crystal; space group; theory; hyperbolic bandwidth [eV]; mean imaginary part of the interband dielectric function from 800 to 2500 nm
LaPtAu4; R3m, rhombohedral; r²SCAN; 0.00; 26
Sc2MgZr; R3m, rhombohedral; r²SCAN; 0.00; 50
Y3Cu2Ga7; Cmmm; r²SCAN; 0.00; 40
SrLaPd10; Pmmm, orthorhombic; r²SCAN; 0.00; 34